{"formula": "CrRu2Ir5", "sg": "Fmm2, no. 42", "xc": "DFT (r2SCAN)", "average Bader charge of Cr [e]": 1.10, "average Bader charge of Ru [e]": 0.23, "average Bader charge of Ir [e]": -0.31}
{"formula": "K3SiF7", "sg": "P4/mbm, no. 127", "xc": "DFT (r2SCAN)", "average Bader charge of K [e]": 0.91, "average Bader charge of Si [e]": 3.41, "average Bader charge of F [e]": -0.88}
{"formula": "SrAg3Ge", "sg": "P4/nmm, no. 129", "xc": "DFT (r2SCAN)", "average Bader charge of Sr [e]": 1.42, "average Bader charge of Ag [e]": -0.31, "average Bader charge of Ge [e]": -0.48}
{"formula": "PdCu3Zn6", "sg": "P2_1/m, no. 11", "xc": "DFT (r2SCAN)", "average Bader charge of Pd [e]": -0.58, "average Bader charge of Cu [e]": -0.18, "average Bader charge of Zn [e]": 0.19}
{"formula": "SrRuGe3", "sg": "P6_3/mmc, no. 194", "xc": "DFT (r2SCAN)", "average Bader charge of Sr [e]": 1.35, "average Bader charge of Ru [e]": -0.38, "average Bader charge of Ge [e]": -0.32}
{"formula": "LaAlGeO5", "sg": "C2/c, no. 15", "xc": "DFT (r2SCAN)", "average Bader charge of La [e]": 2.21, "average Bader charge of Al [e]": 2.60, "average Bader charge of Ge [e]": 2.43, "average Bader charge of O [e]": -1.45}
{"formula": "Sr4Ce3PaN8", "sg": "R-3m, no. 166", "xc": "DFT (r2SCAN)", "average Bader charge of Sr [e]": 1.43, "average Bader charge of Ce [e]": 1.95, "average Bader charge of Pa [e]": 2.47, "average Bader charge of N [e]": -1.75}
{"formula": "TlGeBr3", "sg": "Pnma", "xc": "r2SCAN+rVV10", "average Bader charge of Tl [e]": 0.71, "average Bader charge of Ge [e]": 1.00, "average Bader charge of Br [e]": -0.57}